Simulation summary

Compound & Symmetry & Theory & Energy of mixing from VSe2 and VS2 in the R-3m structure [meV/atom] & Poisson's ratio (Hill average) \\
\hline
V4Se3S5 & Cm & rVV10 & -3.362 & 0.281 \\